Computed values

PBEsol gives NaBrF2 [P63/mmc] (-0.5% uniaxial strain along [0001]) an E<sub>strained</sub> − E<sub>unstrained</sub> of 0.077 meV per atom and a uniaxial stress (+ tensile, − compressive) of -0.265 GPa.
r²SCAN gives ordered Ge<sub>0.4375</sub>Si<sub>0.5625</sub> [#1] a second-order elastic constant C<sub>45</sub> of 0.0 GPa, a second-order elastic constant C<sub>46</sub> of 0.0 GPa and a second-order elastic constant C<sub>56</sub> of 13.2 GPa.
r²SCAN gives Ba<sub>2</sub>Ag<sub>3</sub>Zn<sub>4</sub>Al [#115] an incompressibility of 50 GPa.
r2SCAN+rVV10 with HSE06 band edges predicts that the Te self-interstitial in ordered SnTe<sub>0.5</sub>S<sub>1.5</sub> [#12] (in the growth that favours it most) (remark: further charges may be stable) has a formation energy ΔE<sub>f</sub> with the Fermi level at the center of the bandgap of 1.24 eV.
HSE06 + spin-orbit coupling gives conduction electrons in Sr<sub>3</sub>Se<sub>2</sub>S [#164] a thermopower S with 1e+18 carriers/cm³ at 600 K of -579 uV/K, a thermopower S with 1e+19 carriers/cm³ at 600 K of -382 uV/K, a thermopower S with 1e+20 carriers/cm³ at 600 K of -193 uV/K and a thermopower S with 1e+21 carriers/cm³ at 600 K of -58 uV/K.
r²SCAN gives CrMnRhGe [F-43m] a logarithmic volume derivative of the magnetic moment of 1.10.
r²SCAN predicts that Fe3Pd8 [C2/m] has a calculated band gap E<sub>g</sub> of 0.00 eV.
TASK predicts that AgAlSTe [#24] (on the lattice of AgGaSTe) has a calculated smallest direct gap of 2.471 eV.
r2SCAN+rVV10 predicts that RbAgYCl<sub>5</sub> [#15] has an Y-site V<sub>zz</sub> of 3.66 ×10²¹ V/m² and an Y-site field-gradient asymmetry parameter of 0.69.
r2SCAN+rVV10 predicts that C<sub>18</sub>H<sub>12</sub>BeN<sub>2</sub>O<sub>2</sub>S<sub>2</sub> [#41] has an energy separation between the two highest valence bands of 0.00 eV.
r²SCAN predicts that YS<sub>2</sub> [#12] (at 600 K) has a phonon thermal conductivity (κ<sub>ph</sub>) of 3.9 W/(m·K), a phonon thermal conductivity of the isotopically pure crystal of 3.9 W/(m·K), a lattice thermal conductivity at a grain size of 100 nm of 3.0 W/(m·K), a thermal diffusivity of the lattice of 2.2 mm²/s, an isochoric heat capacity Cv of 1.76 MJ/(m³ K) and a heat-capacity-weighted relative anharmonic linewidth (% of phonon frequency) of 3.1.
r2SCAN with HSE06 band edges predicts that N on O's site in petedunnite (CaZnSi2O6) [C2/c] (site 8f at 0.15 0.02 0.01, in the growth that favours it most) has a formation energy ΔE<sub>f</sub> with the Fermi level at the center of the bandgap of 1.49 eV.
r2SCAN+rVV10 predicts that K6H2Cl3F [C2/m] has a K 3p electron count per atom (filled states) of 6.0, a potassium 3p band centre (filled states only, valence band top at zero) of -12.60 eV, a H 1s electron count per atom (filled states) of 1.6, a hydrogen 1s band centre (filled states only, valence band top at zero) of -0.16 eV, a Cl 3p electron count per atom (filled states) of 5.8 and a chlorine 3p band centre (filled states only, valence band top at zero) of -2.21 eV.
LDA predicts that C<sub>6</sub>H<sub>8</sub>P<sub>2</sub>O<sub>4</sub>S [#11] has a calculated smallest direct gap of 1.590 eV.
r²SCAN predicts that a random alloy of Ta0.75Mo0.25 [Im-3m] has an E<sub>form</sub> of -0.08 eV/atom.
r²SCAN gives Zr3Cu2Zn3 [P-62m] a hyperbolic window width of 0.00 eV and an average interband contribution to Im(ε) in the 800–2500 nm range of 33.